DFT results

Calculations on Y2IrO5 (C2/m) with PET-OMat, harmonic, on a structure that the potential relaxed and DFT didn't yield a ratio of the lowest phonon gap's upper edge to its lower (1 if there is no gap) by a learned potential of 1, a zero-point energy by a learned potential of 61.6 meV per atom and a vibrational entropy at 298 K by a learned potential of 160.0 J/(mol K). With DFT (r2SCAN), we obtain for AgHf2TeO8 (Cmmm) an isochoric heat capacity (50 K) of 38 J/(mol K), an isochoric heat capacity (100 K) of 98 J/(mol K), an isochoric heat capacity (200 K) of 182 J/(mol K), an isochoric heat capacity (298 K) of 228 J/(mol K), an isochoric heat capacity (600 K) of 277 J/(mol K) and an isochoric heat capacity (1000 K) of 290 J/(mol K). Calculations on Pu2Pd2In (P4/mbm) with DFT (r2SCAN) yield an isochoric heat capacity (50 K) of 77.0 J/(mol K), an isochoric heat capacity (100 K) of 109.0 J/(mol K), an isochoric heat capacity (200 K) of 120.5 J/(mol K), an isochoric heat capacity (298 K) of 122.5 J/(mol K), an isochoric heat capacity (600 K) of 124.0 J/(mol K) and an isochoric heat capacity (1000 K) of 124.5 J/(mol K). With DFT (r2SCAN), we obtain for La5In4 (C2/m) an energy above hull of 34 meV/atom, a cohesive energy of 3.83 eV/atom, a states at Fermi level of 0.66 per eV per atom, an unenhanced Sommerfeld coefficient of 13.95 mJ/(mol K²) and a density of 6.33 g/cm³. Calculations on ScPTe (Pmmn) with r2SCAN+rVV10 yield an energy above hull of 78 meV/atom, a cohesive energy of 4.52 eV/atom, a states at Fermi level of 0.34 per eV per atom, an unenhanced Sommerfeld coefficient of 2.40 mJ/(mol K²), a density of 5.00 g/cm³ and a formation energy with spin-orbit coupling of -1.101 eV/atom. Calculations on La2IrAu3Al4 (P-4m2) with DFT (r2SCAN) yield an energy above hull of 45 meV/atom, a cohesive energy of 4.79 eV/atom, a states at Fermi level of 0.52 per eV per atom, an unenhanced Sommerfeld coefficient of 12.2 mJ/(mol K²), a density of 9.59 g/cm³ and a formation energy with spin-orbit coupling of -0.858 eV/atom. Calculations on HfCoSi (Cmcm) with DFT (r2SCAN) yield an energy above hull of 46 meV/atom, a cohesive energy of 6.01 eV/atom, a states at Fermi level of 0.38 per eV per atom, an unenhanced Sommerfeld coefficient of 2.64 mJ/(mol K²), a density of 10.34 g/cm³ and a formation energy with spin-orbit coupling of -0.759 eV/atom. Calculations on Ta7V (Pmmm) with PBEsol+DMFT yield an electronic heat capacity coefficient γ of 29.008 mJ/(mol K²).